BaYAu2 [P4/mmm], on the lattice of BaCaAu2
functional: r²SCAN
ρph(300 K) in the ab plane: 29.86 μΩ-cm
c-axis ρe-ph at 300 K: 29.82 μΩ-cm
electron-phonon coupling strength λ: 0.521
mean free path of electrons at 300 K: 4.855 nm

Ni2SnSb [P-6m2], +1.2% biaxial strain in the (0001) plane
functional: PBEsol
ρph(300 K) in the ab plane: 5.856 μΩ-cm
c-axis ρe-ph at 300 K: 14.88 μΩ-cm
electron-phonon coupling strength λ: 0.248
mean free path of electrons at 300 K: 13.90 nm

Nb2SiSb3 [P-4m2]
functional: r²SCAN
ρph(300 K) in the ab plane: 45.54 μΩ-cm
c-axis ρe-ph at 300 K: 74.24 μΩ-cm
electron-phonon coupling strength λ: 0.308
mean free path of electrons at 300 K: 6.074 nm

La2Al2Se [R-3m]
functional: r²SCAN
ρph(300 K) in the ab plane: 61.23 μΩ-cm
c-axis ρe-ph at 300 K: 66.58 μΩ-cm
electron-phonon coupling strength λ: 0.380
mean free path of electrons at 300 K: 5.432 nm